Computed values

Within MACE-MPA-0 (machine-learned potential), Pd2PtNi5 (space group Cmmm) is found to have a conventional cell volume of 204.2 Å³, a number of atoms in the cell of 16 and a volume per atom of 12.76 Å³.
Within optB88-vdW, Cu<sub>3</sub>Al<sub>2</sub>InSe<sub>6</sub> (space group #5) is found to have a cell volume V of 551.3 Å³ and a number of atoms in the cell of 24.
Within r2SCAN, TaIrPtZn (space group #119) is found to have a cell volume (8 atoms) of 119.8 Å³.
Within EAM (force field), Fe2Pt3 (space group I4/mmm) is found to have a unit-cell volume of 132.3 Å³ and a number of atoms in the cell of 10.
Within r2SCAN, TiWCr<sub>4</sub> (space group #216) is found to have a unit cell volume (24 atoms) of 312.5 Å³.
Within HSE06, HfZrCu<sub>2</sub> (space group #99) is found to have a volume of the conventional unit cell of 69.28 Å³ and a number of formula units Z of 1.
Within r2SCAN+rVV10, Cs<sub>3</sub>SnCl<sub>7</sub> (space group #127) is found to have a cell volume V (Z = 2) of 726.7 Å³ and a volume per atom of 33.03 Å³.
Within revPBE, K5NBr2 (space group P4/mmm) is found to have a volume of the unit cell of 296.4 Å³, a number of atoms in the cell of 8 and a volume per atom of 37.05 Å³.